Ta8Tc [I4/mmm] by r2SCAN => volume 17.6 Å³ per atom
Ba₂NiH₄ [C2/c] by r2SCAN => volume 17.7 Å³ per atom